Simulation summary

r²SCAN with HSE06 band edges gives Be_Si in wurtzite-derived beryllium silicon nitride a zero phonon line (electron capture at charge -1) of 4.31 eV, a relaxation energy (electron capture at charge -1) of 1.11 eV, a mean phonon energy (electron capture at charge -1) of 86 meV, a lower bound on the Huang Rhys factor (electron capture at charge -1) of 12.9, a classical barrier to nonradiative capture (electron capture at charge -1) of 2.30 eV and an emission peak if radiative (electron capture at charge -1) of 3.20 eV. r2SCAN predicts that LiLa3GeS7 [P63] has an energy above hull of 0.0 meV/atom, a cohesive energy of 5.10 eV/atom and a density of 4.37 g/cm³. Experiment gives LiLa3GeS7 (P63) a density of 4.442 g/cm³ (hexagonal, X-ray density). r2SCAN gives TbPdSn [Pnma] a plasma energy (a) of 3.5 eV, a plasma energy (b) of 4.2 eV and a plasma energy (c) of 3.5 eV. r2SCAN predicts that Ca2Ni6SiB [R-3m] has a quadrupole coupling size (B) of 0.434 MHz and a highest NQR line (B) of 0.217 MHz. r²SCAN+rVV10 gives CsGaI4 [I-4] an electron effective mass of 1.00 electron masses. r2SCAN gives La8O3N4 [C2/m] a states at the Fermi level of 0.36 per eV per atom. HSE06 gives AgBiOSe [P4/nmm] (-1.5% biaxial strain in the (110) plane) a volume of 18.6 Å³ per atom. r²SCAN with HSE06 band edges predicts that F_O in Ba2Hf3O8 [C2/m] (site 8j at 0.09 0.22 0.89) has a transition level above valence band (+1/0) of 4.93 eV and a transition level below conduction band (+1/0) of 0.77 eV. r²SCAN+rVV10 with HSE06 band edges predicts that the Fd-3m silicon(110)/Pm-3m lanthanum aluminate (110) heterojunction, fit 2 has a valence offset (film less substrate) of 4.24 eV and a conduction offset (film less substrate) of 0.488 eV. When the interface of Si with LaAlO3 (amorphous) is measured, the valence band offset is 3.2 eV (Si's edge is the higher) and the conduction band offset is 1.8 eV (LaAlO3's edge is the higher, derived from valence band offset with 6.2 eV gap). r2SCAN gives the (010) face of Ti4NiC2 [Cmcm] (outermost layer half a layer of Ti, subsurface Ti) a tensile surface stress averaged over directions of 1.3 N/m. r2SCAN gives TaCoRh [C2/m] (-1.5% biaxial strain in the (001) plane, other dimensions held) a lowest optical phonon at the zone centre (negative if imaginary) of 115.7 cm⁻¹. r²SCAN+U predicts that Ba2Nd2Fe4O11 [Cmmm] (remark: 4f levels left out) has a calculated least direct gap of 2.61 eV. r2SCAN gives Hf3TiAs2P2 [P3m1] a field gradient Vzz (Ti) of -1.75 ×10²¹ V/m², a field gradient's asymmetry (Ti) of 0.00, a quadrupole coupling size (Ti) of 10.4 MHz and a highest NQR line (Ti) of 2.24 MHz. r2SCAN gives Zr5Sn3P [P6_3/mcm] a highest mode slope of 2.0 cm-1/GPa, a highest mode Gruneisen parameter of 0.61, a least Gruneisen parameter of modes from 50 cm-1 of 0.4 and a bulk modulus of 116 GPa. r2SCAN predicts that La2Ag2O2TeSe [P4mm] (remark: signs depend on the cell's orientation) has a Pockels coefficient (r33) of 1.15 pm/V, a Pockels coefficient (r13) of -0.56 pm/V and a Pockels coefficient (r51) of 0.12 pm/V. r2SCAN predicts that Ca2BiAlO6 [P2_1/c] (at 300 K) has a lattice thermal conductivity (a) of 4.4 W/(m K), a lattice thermal conductivity (b) of 4.5 W/(m K) and a lattice thermal conductivity (c) of 4.5 W/(m K).